With r2SCAN+rVV10, we obtain for tetragonal Cd4BeSe5 (space group I-4) an electrons' least distance to the next band, among the states near their edge of 2.95 eV, an electron mass in the lightest direction of 0.13 mₑ, an electron mass in the heaviest direction of 0.14 mₑ, a distance from the electrons' edge to the other spin's of 0.00 eV, an electrons' distance to the next band at their edge of 3.12 eV and a holes' least distance to the next band, among the states near their edge of 0.00 eV.